With r2SCAN, we obtain for CrGeTaN4 in P4122, tetragonal a pressure derivative of the highest zone-centre vibrational frequency of 4.80 cm⁻¹ per GPa, a mode Grüneisen parameter of the highest-frequency zone-center phonon of 1.41, a pressure-induced shift rate of the highest-frequency Raman peak of 4.80 cm⁻¹ per GPa, a min. mode Gruneisen parameter at Γ (wavenumbers over 50 cm⁻¹) of 0.12, a hydrostatic bulk modulus of 249 GPa and a frequency of the highest optical mode at q = 0 neglecting LO–TO splitting of 848 cm^-1.